Simulation summary

- Al2ZnSiO6 (space group C2/c), T = 600 K: r2SCAN Λ_median of heat-carrying phonons 10 nm, median velocity of the phonons responsible for heat conduction 3.1 km s⁻¹, median relaxation time of heat-carrying phonons 2.9 ps
- ordered Mg0.5Cd0.5S (space group R-3m): r2SCAN energy above hull (E_hull) 60 meV per atom, cohesive energy per atom 3.36 eV/atom, theoretical density 4.38 g/cm^3
- NaH2PO4·2H2O (space group P212121): r2SCAN conduction-band effective mass 0.54 m0
- chalcopyrite-type SnZnP2, substitutional Ti impurity at the Sn site, substitution level 1/10: PBEsol+DMFT largest persistent d-electron local moment in the paramagnet 0.036 μ_B, largest instantaneous d-shell magnetic moment 1.440 μ_B
- 4H-SiC (space group P63mc), interstitial O (O_i) diffusion, 2- charge state: r2SCAN barrier to migration along the (0 0 1) plane 2.98 eV, Em (3D, upper bound) 3.20 eV
- zircon-type HfSiO4, interstitial H (H_i) diffusion, 1- charge state: RPA+ on r2SCAN's orbitals (remark: this method missed its lab check) migration energy for three-dimensional diffusion 0.36 eV
- ilmenite-type MgGeO3 (space group R-3), Ge vacancy, in the growth that favours it most: r2SCAN with HSE06 band edges ΔEf(q = +1) with the Fermi energy at the VBM 5.59 eV, ΔEf(q = 0) with the Fermi energy at the VBM 7.54 eV, ΔEf(q = -3) with the Fermi energy at the VBM 15.68 eV, ΔEf(q = -4) with the Fermi energy at the VBM 20.22 eV
- GaCr4V (space group C2/m): r2SCAN (remark: metallic, and in good metals electrons carry most of the heat) B/G 1.15, longitudinal acoustic velocity 5.94 km s⁻¹, transverse elastic wave velocity vt 3.76 km s⁻¹, Debye-averaged speed of sound 4.14 km s⁻¹, ΘD 519 K, κph,min 1.3 W/(m·K)
- ordered Mg0.5Cd0.5Te (space group Pmc21), substitutional Al impurity at the Mg site, at the allowed chemical potentials that minimize its formation energy: r2SCAN+rVV10 with HSE06 band edges (remark: further charges may be stable) formation energy (EF = Eg/2) 0.03 eV
- MnZn2I6 (space group C2/m): r2SCAN+U+rVV10 magnetization M 0.00 μ_B/atom
- HfScCuS4 (space group Imma), n-type conduction: HSE06 + SOC thermopower S with 1e+18 carriers/cm³ at 900 K -464 uV/K, thermopower S with 1e+19 carriers/cm³ at 900 K -305 uV/K, thermopower S with 1e+20 carriers/cm³ at 900 K -146 uV/K
- TaLu3O7 (space group C2221): HSE06 calculated electronic band gap 5.05 eV
- Fe2BaSe4 (space group I4/m): r2SCAN m* of holes parallel to the (001) plane 3.9 m0, hole eff. mass (c direction) 0.65 m0
- F-43m InP(110) on F-43m CdS(110): r2SCAN+rVV10 W_sep 1.40 J/m2, minimum atom–atom separation across the interface 2.52 Å, interface dipole -0.20 eV
- Cd3Se3O10 (space group P21): r2SCAN me* along b 0.85 m0, me* (9° from a*) 1.3 m0, electron mass 9° off the c-axis 2.1 m0
- tetragonal SnSrO3 (space group I4/mcm), substitutional Sb impurity at the Sn site, at the allowed chemical potentials that minimize its formation energy: r2SCAN with HSE06 band edges ΔEf(q = +1) with the Fermi energy at the VBM -2.98 eV, ΔEf(q = 0) with the Fermi energy at the VBM 0.48 eV